Simulation summary

[HSE06] BaCuSeF (space group P4/nmm), interstitial H (remark: further charges may be stable): transition level above valence band (+1/-1) = 1.16 eV, transition level below conduction band (+1/-1) = 1.38 eV
[PBE0] wurtzite beryllia (space group P63mc, No. 186), B_{Be}–H_{i} center: transition level above valence band (+2/0) = 4.90 eV, transition level above valence band (0/-2) = 7.98 eV
[r²SCAN with HSE06 band edges] monoclinic lithium nitridoborate, point defect O_{N}, Wyck. 4e, frac. coords [0.49, 0.2, 0.13]: transition level above valence band (+1/0) = 3.36 eV, transition level below conduction band (+1/0) = 1.34 eV, transition level above valence band (0/-1) = 3.68 eV, transition level below conduction band (0/-1) = 1.02 eV
[HSE06] Ca4Nb2O9 (space group P21/c), Nb on Ca's site, site 2d at 0.5 0 0.5: transition level above valence band (+3/+2) = 3.98 eV, transition level below conduction band (+3/+2) = 0.97 eV, transition level above valence band (+2/+1) = 4.42 eV, transition level below conduction band (+2/+1) = 0.53 eV, transition level above valence band (+1/0) = 4.45 eV, transition level below conduction band (+1/0) = 0.50 eV